Computed values

* PbSiCSn (Pmm2): GGA-PBEsol volume of the unit cell 88.67 Å³, number of formula units Z 1
* ZrTiCr2Ge2 (I4mm): r²SCAN unit cell volume 196.3 Å³, number of formula units Z 2
* rock-salt SnSe: r²SCAN conventional cell volume 216.9 Å³, number of formula units Z 4
* SiC2F5 (C2/m): r²SCAN+rVV10 unit cell volume (160 atoms) 2269 Å³
* Au (I4/mmm): r²SCAN cell volume 35.52 Å³, number of atoms in the cell 2, volume per atom 17.76 Å³
* ReSSe (P6_3mc): DFT-LDA unit cell volume 104.7 Å³, number of atoms in the cell 6
* CsAs3O8 (C2/c): r²SCAN+rVV10 unit cell volume (48 atoms) 696.0 Å³
* Mg3Sb2 (Pn-3m): GGA-PBEsol unit cell volume 287.1 Å³, number of atoms in the cell 10
* SrPtGe (P2_13): AM05 cell volume (12 atoms) 285.4 Å³
* Mg2MnB6 (C2/m): GGA-PBEsol unit cell volume (Z = 2) 156.9 Å³
* SbAs (C2): MACE-MPA-0 (machine-learned potential) (remark: doubtful: it relaxed to a cell whose proportions differ from the given one's by over 8%) volume of the conventional unit cell 444.7 Å³, number of formula units Z 8, volume per atom 27.79 Å³
* LaTeCl (P4/nmm): WC volume of the conventional unit cell 165.2 Å³, number of atoms in the cell 6
* Cu2ZnPbS4 (Ama2): r²SCAN unit cell volume (32 atoms) 661.2 Å³
* VIr2Co (Pmmn): PET-OMat-S (machine-learned potential) volume of the conventional unit cell 105.0 Å³, number of formula units Z 2
* Cd2Pb2SSe2Te (Amm2): vdW-DF-C09 cell volume 508.8 Å³, number of formula units Z 2
* Cs4H4SeS3 (Cm): GGA-PBEsol cell volume 726.1 Å³, number of formula units Z 2, volume per atom 30.26 Å³